With r2SCAN+D3(BJ), we obtain for a two-dimensional (2D) nanosheet of H2 S2 Sr1 (double layer, interlayer rotation 180°, H–H eclipsed across the interface) a computed E_g^dir of 4.259 eV.
With r2SCAN+rVV10, we obtain for the (001) surface of KCaBr3 (Pnma) (ending in 2 Br over Br, from the bulk band edges) a surface ionization potential (IP) of 7.3 eV.